SrHfO3 (Pnma, No. 62), interstitial H (H_i) / r2SCAN / binding energy of one added H atom -2.93 eV / volume that one added H atom takes up 3.1 Å³ / change of the cell's net moment with one H atom added 1 μB
antiferrodistortive SrTiO3, electrons in the conduction band / r²SCAN with spin–orbit coupling / Seebeck coefficient at 600 K (doping 1e+18 per cm³) -712 μV/K / Seebeck coefficient at 600 K (doping 1e+19 per cm³) -513 μV/K / Seebeck coefficient at 600 K (doping 1e+20 per cm³) -318 μV/K / Seebeck coefficient at 600 K (doping 1e+21 per cm³) -139 μV/K
CaCuF6 (R-3, No. 148), (0001) biaxial strain, ε = +1.6% / SevenNet-l3i5 (machine-learned potential) / energy relative to the unstrained cell 0.400 meV/atom / mean in-plane stress, positive in tension 0.287 GPa
Mg2Al5In (C222, No. 21) / PET-OMat-S (machine-learned potential) (remark: doubtful) / energy of mixing from MgIn3 and MgAl3 in the I4/mmm structure 39.53 meV/atom
Ga3PAs2 (Cmc21, No. 36) / HSE06 / energy of formation -0.5 eV per atom
baddeleyite-type HfO2, Hf vacancy defect complexed with interstitial Li (Vac_Hf–Li_i) / r2SCAN (remark: the atom fills the vacancy) / metastable transition level above valence band (-2/-3) 0.67 eV
Ba3WO6 (R-3, No. 148), p-type conduction / HSE06 with spin–orbit coupling (remark: The holes are so heavy that they may hop rather than move in bands, which the calculation assumes) / Seebeck coefficient at 900 K (doping 1e+18 per cm³) 880 μV/K / Seebeck coefficient at 900 K (doping 1e+19 per cm³) 681 μV/K / Seebeck coefficient at 900 K (doping 1e+20 per cm³) 483 μV/K / Seebeck coefficient at 900 K (doping 1e+21 per cm³) 285 μV/K
HgTi2Br6 (C2/m, No. 12) / r²SCAN+U+rVV10 / mean electron mass 4.90 electron masses
diopside (CaMgSi2O6), Si-site Al (Al_Si) / r²SCAN with HSE06 band edges / zero phonon line (electron capture at charge 0) 5.49 eV / relaxation energy (electron capture at charge 0) 1.26 eV / mean phonon energy (electron capture at charge 0) 72 meV / lower bound on the Huang Rhys factor (electron capture at charge 0) 17.6 / emission peak if radiative (electron capture at charge 0) 4.23 eV
Ti2Mn2GeAs (Pmc21, No. 26) / r2SCAN / density 6.54 g/cm³ / energy above competing phases 16 meV/atom / cohesive energy 4.42 eV/atom / states at Fermi level 0.47 per eV per atom
UNiO4 (Imma, No. 74), neutral O vacancy defect (Vac_O) (next to 2 Ni and 1 U), 24-atom simulation cell, with respect to the elemental phases / PBEsol / defect formation energy 2.7 eV
Ta4Nb3Sn (P4/mmm, No. 123) / r2SCAN / interband ε2 (3 eV) 19 / interband ε2 (5 eV) 16